When ZnN2F2 in C2/m is calculated with HSE06+D3(BJ), the cell volume is 142.0 Å³ and the number of formula units Z is 2.